At the r2SCAN+rVV10 level, Tl3Y2CrSe6 (C2/m) shows an energy above the hull (EAH) of 42 meV per atom, a cohesive energy of the solid of 4.25 eV per atom, a ρ_calc of 6.82 g cm⁻³ and a formation energy per atom including spin-orbit coupling of -1.234 eV per atom. According to r²SCAN, orthorhombic perovskite strontium zirconium oxide (Pnma) has an energy above the hull (EAH) of 0.0 meV per atom, a cohesive energy of the solid of 6.79 eV per atom and a ρ_calc of 5.42 g cm⁻³. As measured, it has a density of 5.458 g/cm³ (perovskite, from unit-cell volume). According to r2SCAN+U+rVV10, FeHfCl6 (C2/c) has an energy above the hull (EAH) of 0.0 meV per atom, a ρ_calc of 3.74 g cm⁻³ and a formation energy per atom including spin-orbit coupling of -1.767 eV per atom. According to r2SCAN+rVV10, CdAu2I4 (I-4) has an energy above the hull (EAH) of 123 meV per atom, a cohesive energy of the solid of 2.31 eV per atom, a ρ_calc of 6.83 g cm⁻³ and a formation energy per atom including spin-orbit coupling of -0.171 eV per atom. At the r2SCAN+rVV10 level, Cs2ThBr2Cl4 (C2/m) shows an energy above the hull (EAH) of 11 meV per atom, a cohesive energy of the solid of 4.19 eV per atom, a ρ_calc of 4.29 g cm⁻³ and a formation energy per atom including spin-orbit coupling of -2.399 eV per atom. According to r2SCAN+rVV10, LiRaLaS3 (Pnma) has an energy above the hull (EAH) of 0.0 meV per atom, a cohesive energy of the solid of 5.02 eV per atom, a ρ_calc of 4.89 g cm⁻³ and a formation energy per atom including spin-orbit coupling of -2.229 eV per atom. At the r²SCAN level, Rb2ZrW3O12 (C2) shows an energy above the hull (EAH) of 0.0 meV per atom, a cohesive energy of the solid of 6.23 eV per atom, a ρ_calc of 5.81 g cm⁻³ and a formation energy per atom including spin-orbit coupling of -2.598 eV per atom. According to r²SCAN, CaRh2O4 (Pnma) has an energy above the hull (EAH) of 0.0 meV per atom, a cohesive energy of the solid of 5.14 eV per atom and a ρ_calc of 6.79 g cm⁻³.